Simulation summary

ScHfIrCo [F-43m], +2% biaxial strain in the (110) plane, other dimensions held | PBEsol | average nearest-neighbor distance: 2.761 Å | shortest bond length from Co to its first coordination sphere: 2.759 Å | maximum first-shell bond length around cobalt: 2.802 Å
Se$_{3}$TeTi$_{2}$ [#156], cell parameters taken from Mo$_{2}$Se$_{3}$Te | r2SCAN+rVV10 | average nearest-neighbor distance: 2.562 Å | mean Ti-site bond distance (CN = 6): 2.587 Å
Ca$_{2}$CoPdZn [#44], cell parameters taken from Ca$_{2}$IrPdZn | PBEsol | average nearest-neighbor distance: 2.687 Å | mean Co-site bond distance (CN = 10): 2.860 Å
CoSiTi [#189], +1.5% shear deformation between [11$\bar{2}$0] and [0001] | r2SCAN | average nearest-neighbor distance: 2.394 Å | shortest bond length from Co to its first coordination sphere: 2.312 Å | maximum first-shell bond length around cobalt: 2.947 Å
Au$_{3}$Hf$_{5}$ [#123], +3% shear deformation between [110] and [001] | r2SCAN | average nearest-neighbor distance: 2.894 Å | shortest bond length from Hf to its first coordination sphere: 2.879 Å | maximum first-shell bond length around hafnium: 3.232 Å
AlAuS$_{2}$ [#15], (001) surface, 14.6 Å thick film | HSE06 | average nearest-neighbor distance: 2.314 Å | film thickness measured between the outermost atomic centers: 13.35 Å | shortest interatomic distance d$_{min}$: 2.270 Å
GeMoSe$_{3}$Te [#6], cell parameters taken from SnMoSe$_{3}$Te | r2SCAN+rVV10 | average nearest-neighbor distance: 2.570 Å | mean Ge-site bond distance (CN = 6): 2.742 Å
trigonal F$_{6}$GeK$_{2}$, +2.4% biaxial strain in (0001), no Poisson relaxation | PBEsol | average nearest-neighbor distance: 2.064 Å | shortest bond length from F to its first coordination sphere: 1.824 Å | maximum first-shell bond length around fluorine: 1.824 Å
P$_{4}$Se$_{8}$Si [#216], cell parameters taken from V$_{4}$SiSe$_{8}$ | r2SCAN | average nearest-neighbor distance: 2.338 Å | mean P-site bond distance (CN = 9): 2.771 Å
Pd$_{8}$W [#139], (100) surface, 8.2 Å thick film | r2SCAN | average nearest-neighbor distance: 2.670 Å | film thickness measured between the outermost atomic centers: 6.820 Å | shortest interatomic distance d$_{min}$: 2.637 Å
AlAs$_{4}$Ga$_{5}$Sb$_{2}$ [#156], +2.4% biaxial strain in (0001), no Poisson relaxation | r2SCAN | average nearest-neighbor distance: 2.518 Å | shortest bond length from Al to its first coordination sphere: 2.542 Å | maximum first-shell bond length around aluminum: 2.698 Å
V4AlSn [I422], on the lattice of Ta4AlSn | r2SCAN | average nearest-neighbor distance: 2.341 Å | mean V-site bond distance (CN = 5): 2.742 Å
Ba2Pd3 [R-3m], on the lattice of Ba2Au3 | r2SCAN | average nearest-neighbor distance: 3.115 Å | Pd-site bond distance averaged over the first neighbor shell: 3.059 Å
AuNaSe [#216], cell parameters taken from NaAgSe | r2SCAN | average nearest-neighbor distance: 2.814 Å | mean Au-site bond distance (CN = 4): 2.814 Å
LaSc2In3 [P4/mmm], on the lattice of LaY2In3 | PBEsol | average nearest-neighbor distance: 3.215 Å | mean Sc-site bond distance (CN = 8): 3.160 Å
AsRuSe [#14], (001) surface, 11.3 Å thick film | r2SCAN | average nearest-neighbor distance: 2.388 Å | film thickness measured between the outermost atomic centers: 9.445 Å | shortest interatomic distance d$_{min}$: 2.294 Å
Rh$_{2}$Ta, slab model of the (001) surface, ≈12 Å thick, Rh → Ni substitution at the outermost Rh sites | PBEsol | average nearest-neighbor distance: 2.531 Å | thickness between the outermost atoms: 10.55 Å | nearest-neighbor distance between a substituted site and the rest of the film: 2.391 Å
PbSnTe$_{2}$ [#160], (11$\bar{2}$0) surface, 8.8 Å thick film | HSE06 | average nearest-neighbor distance: 2.963 Å | film thickness measured between the outermost atomic centers: 6.604 Å | shortest interatomic distance d$_{min}$: 2.878 Å
NbSe$_{4}$Zr [#10], +3% [001] uniaxial strain, lateral dimensions fixed | r2SCAN+rVV10 | average nearest-neighbor distance: 2.638 Å | shortest bond length from Zr to its first coordination sphere: 2.684 Å | maximum first-shell bond length around zirconium: 2.710 Å
NiRuCu3 [Imm2], +3.38% shear strain between [010] and [100] | r2SCAN | average nearest-neighbor distance: 2.491 Å | shortest bond length from Cu to its first coordination sphere: 2.479 Å | maximum first-shell bond length around copper: 2.645 Å
Cu$_{2}$Se$_{3}$Si [#44], cell parameters taken from Cu$_{2}$SiS$_{3}$ | r2SCAN | average nearest-neighbor distance: 2.212 Å | mean Se-site bond distance (CN = 4): 2.249 Å
Ir$_{4}$MgSc [#216], cell parameters taken from MgYIr$_{4}$ | PBEsol | average nearest-neighbor distance: 2.765 Å | mean Sc-site bond distance (CN = 16): 3.102 Å
C$_{2}$Hf$_{3}$ [#166], (11$\bar{2}$0) surface, 8.2 Å thick film | r2SCAN | average nearest-neighbor distance: 2.177 Å | film thickness measured between the outermost atomic centers: 6.372 Å | shortest interatomic distance d$_{min}$: 2.099 Å
RbZrBr3 [P63/mmc], on the lattice of RbTiBr3 | PBEsol | average nearest-neighbor distance: 2.902 Å | mean Zr-site bond distance (CN = 8): 2.780 Å